Calculated properties

- La2InFeO6 (space group R-3): MACE-MPA-0 (machine-learned potential) cell volume V (hexagonal axes, 30 atoms) 401.0 Å³, volume per atom 13.37 Å³
- TlZr3C2 (space group No. 194): DFT (r2SCAN) cell volume V (12 atoms) 200.8 Å³, volume per atom 16.73 Å³
- AuGeTe4 (space group C2/m): DFT-PBEsol cell volume V 311.2 Å³, number of formula units Z 2
- AgLi8 (space group No. 139): DFT (r2SCAN) cell volume V (18 atoms) 329.1 Å³
- Hf3ZrO8 (space group Pmm2): r2SCAN+rVV10 cell volume V 132.4 Å³, number of atoms in the cell 12
- Ta2BaP2 (space group No. 139): DFT (LDA) cell volume V (10 atoms) 209.2 Å³
- YAgS2 (space group P2/m): vdW-DF2 cell volume V (Z = 2) 206.6 Å³
- NbIrZn (space group Cmcm): DFT-PBEsol cell volume V 185.6 Å³, number of formula units Z 4
- GaCo3Hf2 (space group No. 166): DFT (r2SCAN) cell volume V (hexagonal axes) 247.9 Å³, number of atoms in the cell 18
- InZnPdBa (space group No. 160): DFT (r2SCAN) cell volume V (hexagonal axes) 322.6 Å³, number of atoms in the cell 12
- Ti2Ag4SeSTe4 (space group No. 8): HISS+SOC cell volume V 693.3 Å³, number of formula units Z 2, volume per atom 28.89 Å³
- Ga2Hf8SiGe (space group No. 89): SevenNet-0 (machine-learned potential) cell volume V (12 atoms) 233.8 Å³, volume per atom 19.49 Å³